DFT results

Hf<sub>6</sub>ZnBi<sub>2</sub> [P-62m] was studied in r²SCAN+SOC, where its unit cell volume equals 195.9 Å³ and its number of atoms in the cell equals 9. Within DFT (r2SCAN), TaO (tantalum monoxide) [Pm-3m] is found to have a unit cell volume of 74.52 Å³, a number of formula units Z of 3 and a volume per atom of 12.42 Å³. Within DFT (r2SCAN), BiAsSe<sub>3</sub> [P2<sub>1</sub>/m] is found to have a unit cell volume of 278.1 Å³ and a number of formula units Z of 2. Within hybrid DFT (HSE06), LuAuF<sub>6</sub> [R-3] is found to have a unit cell volume (hexagonal axes, Z = 3) of 450.4 Å³. Within DFT (r2SCAN), Fe<sub>3</sub>RuPd<sub>12</sub> [P4/mmm] is found to have a unit cell volume of 232.6 Å³ and a number of formula units Z of 1. NaTlO2 [R-3m] was studied in r²SCAN+rVV10, where its unit cell volume (hexagonal axes) equals 158.5 Å³ and its number of formula units Z equals 3. ZrWMo<sub>2</sub>Si<sub>8</sub> [P4/mmm] was studied in HISS, where its unit cell volume equals 165.9 Å³ and its number of atoms in the cell equals 12. thiospinel CuIr<sub>2</sub>S<sub>4</sub> was studied in DFT (r2SCAN), where its unit cell volume equals 961.1 Å³, its number of atoms in the cell equals 56 and its volume per atom equals 17.16 Å³. Cu2CdSnTe2S2 [C2] was studied in r²SCAN+rVV10, where its unit cell volume equals 400.5 Å³, its number of formula units Z equals 2 and its volume per atom equals 25.03 Å³. Mg<sub>2</sub>GeO<sub>3</sub>(TeO<sub>3</sub>) [R-3] was studied in r²SCAN+rVV10, where its unit cell volume (hexagonal axes) equals 724.8 Å³, its number of atoms in the cell equals 60 and its volume per atom equals 12.08 Å³. Within DFT (r2SCAN), CsAcO<sub>2</sub> [R-3m] is found to have a unit cell volume (hexagonal axes, 12 atoms) of 274.9 Å³. Within r²SCAN+rVV10, Ga<sub>7</sub>As<sub>3</sub>O<sub>18</sub> [P-1] is found to have a unit cell volume of 277.8 Å³, a number of atoms in the cell of 28 and a volume per atom of 9.920 Å³. In<sub>2</sub>GaAlPAs<sub>3</sub> [Fmm2] was studied in DFT (PBEsol), where its unit cell volume equals 1577 Å³, its number of atoms in the cell equals 64 and its volume per atom equals 24.65 Å³. W3Mn3Pt2 [P-6m2] was studied in DFT (PBE), where its unit cell volume (8 atoms) equals 112.9 Å³. Within LAK, TiMoAgCu<sub>2</sub> [I4mm] is found to have a unit cell volume (10 atoms) of 153.3 Å³. Within DFT (r2SCAN), SnAs2O7 [P63/m] is found to have a unit cell volume of 308.9 Å³, a number of atoms in the cell of 20 and a volume per atom of 15.44 Å³.